Simulation summary

With DFT (r2SCAN), we obtain for VCo2Ni5 (space group Fmm2) a site moments (V) of -0.86 μB and a site moments (Co) of 1.96 μB.
Calculations on HfAuIn (space group I4/mmm, #139) with DFT (r2SCAN) yield an electrons per atom (filled shells, In 5p) of 2.1 and a band centre from the Fermi level (filled shells, In 5p) of -3.21 eV.
Calculations on HfZr₂As₃ (space group I4/mmm, #139) with DFT (r2SCAN) yield a volume of 20 Å³/atom.
Calculations on MgZn₄SSe₄ (space group I4̄m2, #119) (uniaxial strain ∥ [001]: +2%, transverse dimensions constant) with optB88-vdW yield an energy relative to the unstrained cell of 2.272 meV/atom and a uniaxial stress, positive in tension of 1.538 GPa.
Calculations on Hf4N3 (space group I4/mmm) with DFT (r2SCAN) yield a states at the Fermi level of 0.42 per eV per atom.
With MS1, we obtain for a 2D sheet of PbCN₂ (space group Pnma, #62) (1-layer) a surface ionization energy of 4.4 eV.
With hybrid DFT (HSE06), we obtain for Ag₂HgF₆ (space group P1̄, #2) a calculated band gap of 2.6 eV.
Calculations on a MgGeP₂(001) (I4̄2d)/CdGeAs₂(100) (I4̄2d) stack with r2SCAN+rVV10 with dielectric-dependent hybrid r2SCAN band edges (remark: not checked against measurements) yield a valence offset (film less substrate) of -0.77 eV and a conduction offset (film less substrate) of 1.04 eV.
With DFT (r2SCAN), we obtain for SrZn₂Sn₂ (space group P4/nmm, #129) an interband ε2 (0.5 eV) of 39, an interband ε2 (0.75 eV) of 16, an interband ε2 (1 eV) of 9.5, an interband ε2 (1.25 eV) of 7.5, an interband ε2 (1.5 eV) of 12 and an interband ε2 (2 eV) of 26.
With hybrid DFT (HSE06), we obtain for the Al_Y–Zr_Y pair in bixbyite Y₂O₃ a transition level above valence band (+2/+1) of 0.66 eV, a transition level below conduction band (+2/+1) of 5.00 eV, a transition level above valence band (+1/0) of 5.03 eV, a transition level below conduction band (+1/0) of 0.62 eV, a transition level above valence band (0/-1) of 5.32 eV and a transition level below conduction band (0/-1) of 0.34 eV.
With r2SCAN+rVV10, we obtain for TaN(101̄0) (P6̄m2) on a Ba₃P₂O₈(0001) (R3̄m) substrate, lattice match 2 a shortest distance across of 3.18 Å and an interface dipole of 1.07 eV.
Calculations on TlFeSe2 (space group C2/m) (at 300 K) with r2SCAN+rVV10 yield a cubic forces at classical thermal displacements percent of harmonic of 21, a four phonon percent of heat carrying phonons scattering of 26 and a tunnelling percent of conductivity of 16.
Calculations on Au 4f in SrAuBi₂ (space group Cmcm, #63) (reference: gold, in space group 225) with DFT (r2SCAN) yield a binding energy from the Fermi level of 84.54 eV, a binding energy shift of 0.54 eV, an initial state part of the shift of 0.40 eV and a screening part of the shift of 0.14 eV.
With r2SCAN+U, we obtain for BiMg₂FeO₆ (space group R3, #146) a calculated band gap of 1.7 eV.
With HSEsol, of the electrons alone, at long wavelengths, we obtain for Ga₂SbP (space group P4̄m2, #115) a birefringence of 0.044 and a refractive index of 3.382.
With DFT (r2SCAN), we obtain for YbBe₂H₆ (space group P1̄, #2) a states at the Fermi level of 0.049 per eV per atom.
With r2SCAN+U+rVV10, we obtain for CsPbCo₂Br₈ (space group R3̄, #148) a states at the Fermi level of 0.59 per eV per atom.
With DFT-PBEsol, we obtain for MgIn₂S₄ (space group R3̄m, #166) a calculated band gap of 1.0 eV.
Calculations on BaCO₃ (space group C2/c, #15) with DFT (r2SCAN) yield a highest phonon frequency of 1533 cm-1, a highest longitudinal phonon frequency at gamma of 1533 cm-1, a mean phonon frequency of 500 cm-1, a Debye temperature of the mean phonon frequency of 959 K, a widest phonon gap of 420 cm-1 and a zero point energy of 92.9 meV/atom.
With DFT (r2SCAN), we obtain for the (100) surface of Ca2AsH (space group P4/nmm) (10.9 Å film) a surface energy of 0.7 J/m2.
Calculations on chalcopyrite BeGeN₂ (absolute temperature 600 K) with DFT (r2SCAN) yield a cubic forces at classical thermal displacements percent of harmonic of 17, a four phonon percent of heat carrying phonons scattering of 4 and a tunnelling percent of conductivity of 1.
With DFT (r2SCAN), we obtain for Zr7Ni10 (space group Cmce) a nearest neighbours (Zr–Ni) of 2.59 Å and a nearest neighbours (Ni–Ni) of 2.62 Å.
With r2SCAN+rVV10, we obtain for Janus SnSeS (space group P3m1) (at 300 K) a lattice thermal conductivity within one 100 nm grain (a) of 6.9 W/(m K), a lattice thermal conductivity within one 100 nm grain (b) of 6.9 W/(m K) and a lattice thermal conductivity within one 100 nm grain (c) of 0.76 W/(m K).
Calculations on Er₃BeCrS₇ (space group P6₃, #173) with r2SCAN and PBEsol+U yield a largest shear thickness coupling k2 of 1.1 %, a largest clamped film e31f of 0.51 C/m² and a largest harvesting figure of 1.8 GPa.